Simulation summary

At the DFT (r2SCAN) level, praseodymium orthotantalate (PrTaO4) (P21/c) shows a unit cell volume of 322.8 Å³, a number of atoms in the cell of 24 and a volume per atom of 13.45 Å³.
At the DFT (r2SCAN) level, DyZnSn (P63/mmc) shows a unit cell volume (12 atoms) of 274.4 Å³.
According to hybrid DFT (HSE06), TlAgI2 (I4/mcm) has a volume of the unit cell of 562.4 Å³ and a number of formula units Z of 4.
According to DFT (r2SCAN), Ag2SnBr6 (Fm-3m) has a unit cell volume of 1077 Å³ and a number of atoms in the cell of 36.